Computed values

Compound  Space group  Theory  Formation energy relative to the convex hull [meV atom⁻¹]  ρ_calc [g/cm^3]
orthorhombic Li₂NiMn₂O₆  Cmce  r²SCAN+U  85  4.27